DFT results

r²SCAN run on BiMgO(PO4) in P21/c, #14 finished: mean Bader basin volume (Bi) = 19.1 Å³, mean Bader basin volume (Mg) = 4.7 Å³, mean Bader basin volume (P) = 2.8 Å³, mean Bader basin volume (O) = 14.9 Å³
r²SCAN run on LiThAlSi2 in I-4m2 finished: mean Bader basin volume (Li) = 3.2 Å³, mean Bader basin volume (Th) = 23.8 Å³, mean Bader basin volume (Al) = 10.7 Å³, mean Bader basin volume (Si) = 27.3 Å³
r²SCAN run on BaAu2GaAl in I-4m2, #119 finished: mean Bader basin volume (Ba) = 26.1 Å³, mean Bader basin volume (Au) = 31.3 Å³, mean Bader basin volume (Ga) = 16.9 Å³, mean Bader basin volume (Al) = 10.6 Å³
r²SCAN run on YInGa2S6 in C2/c, #15 finished: mean Bader basin volume (Y) = 14.5 Å³, mean Bader basin volume (In) = 15.6 Å³, mean Bader basin volume (Ga) = 12.7 Å³, mean Bader basin volume (S) = 28.8 Å³